Task: estimate the isotropic Eliashberg theory in r²SCAN result for Hf4ZrC4 (C2/m, monoclinic).
Answer: superconducting temperature by isotropic Eliashberg theory in r2SCAN 0.0 K